## TaV2Si6 (C222), +1.5% biaxial strain in the (001) plane
DFT-r2SCAN results
DOS within ~0.2 eV of E_F: 0.425 states/eV per atom
energy relative to the unstrained structure: 7.469 meV/atom
average in-plane normal stress (+ tensile, − compressive): 5.925 GPa

## CaY2InC (P4/mmm)
DFT-r2SCAN results
DOS within ~0.2 eV of E_F: 0.811 states/eV per atom
Drude ħω_p (rms average over x, y and z): 2.585 eV
Drude ħω_p (ab-plane component): 2.794 eV
(ρλ)_avg over directions: 19.94 10⁻¹⁶ Ω m²
ρλ perpendicular to the c-axis: 17.70 10⁻¹⁶ Ω m²

## Fe2Pt3Al (Cmmm, orthorhombic), (010) surface plane, 17.5 Å thick film
DFT-PBEsol results
DOS within ~0.2 eV of E_F: 0.681 states/eV per atom
spin polarisation in the vicinity of the Fermi level: -50.48 %
maximum spin magnetic moment on a single atom: 3.119 μ_B

## Pt3Ga (Pm-3m), on the lattice of Pt3Sn
DFT (LDA) results
DOS within ~0.2 eV of E_F: 0.750 states/eV per atom
average v_F: 3.186 10⁵ m/s

## TiTaNbN3 (P3m1, trigonal), P = 9 GPa
LAK results
DOS within ~0.2 eV of E_F: 0.428 states/eV per atom

## CuInSb (P3m1, trigonal), at the lattice parameters of AuInSb
DFT (LDA) results
DOS within ~0.2 eV of E_F: 0.472 states/eV per atom
average v_F: 9.155 10⁵ m/s

## CrAl3 (P6_3/mmc, hexagonal), (0001) surface plane, 6.8 Å thick film
DFT-r2SCAN results
DOS within ~0.2 eV of E_F: 0.456 states/eV per atom
spin polarisation in the vicinity of the Fermi level: -36.56 %
maximum spin magnetic moment on a single atom: 3.421 μ_B

## BaSrFe2S6 (Fm-3m, cubic)
HSE12s results
DOS within ~0.2 eV of E_F: 0.345 states/eV per atom
spin polarisation in the vicinity of the Fermi level: -4.36 %
maximum spin magnetic moment on a single atom: 4.053 μ_B

## NbRuAl (Cmcm, orthorhombic)
DFT-HSE06 results
DOS within ~0.2 eV of E_F: 0.304 states/eV per atom

## CaAg2PbSSe3 (P1), at 2 GPa
DFT-r2SCAN results
DOS within ~0.2 eV of E_F: 0.444 states/eV per atom

## ScPt5Sb (P4/mmm, tetragonal), +2.4% axial strain in the [100] direction
LAK results
DOS within ~0.2 eV of E_F: 0.150 states/eV per atom

## YPd2Sn (Fm-3m, cubic)
PBEsol+SOC results
DOS within ~0.2 eV of E_F: 0.522 states/eV per atom
average v_F: 5.101 10⁵ m/s

## CaAuCuGe2 (I-4m2, tetragonal)
DFT-r2SCAN results
DOS within ~0.2 eV of E_F: 0.295 states/eV per atom
Drude ħω_p (rms average over x, y and z): 5.689 eV
Drude ħω_p (ab-plane component): 5.197 eV
Drude plasma energy ħω_p along the c axis: 6.565 eV
(ρλ)_avg over directions: 13.79 10⁻¹⁶ Ω m²
ρλ perpendicular to the c-axis: 16.37 10⁻¹⁶ Ω m²

## Ti2CuAl3 (P3m1, trigonal)
DFT (LDA) results
DOS within ~0.2 eV of E_F: 0.713 states/eV per atom

## ZrCoGa5 (P4/mmm, tetragonal)
HSE03 results
DOS within ~0.2 eV of E_F: 0.320 states/eV per atom

## ε-Fe2N-type ditungsten carbide, +1.6% axial strain in the [0001] direction
TPSS results
DOS within ~0.2 eV of E_F: 0.597 states/eV per atom